Calculated properties

- Ga2MgSiN4 (I-42m): PBEsol cell volume 175.5 Å³, number of atoms in the cell 16
- In2SSe2 (Immm): PET-OMat-S (machine-learned potential) volume of the unit cell 259.1 Å³, number of formula units Z 2, volume per atom 25.91 Å³
- Ga3InAs2Sb2 (Cm): PBEsol cell volume V (16 atoms) 431.2 Å³
- SnTi (I4/mmm): SevenNet-l3i5 (machine-learned potential) conventional cell volume 168.2 Å³, number of formula units Z 4, volume per atom 21.03 Å³